Ag2HgS2 (C2/c, no. 15) was studied in r2SCAN+rVV10, where its conventional cell volume equals 479.4 Å³, its number of atoms in the cell equals 20 and its volume per atom equals 23.97 Å³.

Within HSEsol, PV (I4_1md, no. 109) is found to have a conventional cell volume of 100.1 Å³, a number of atoms in the cell of 8 and a volume per atom of 12.51 Å³.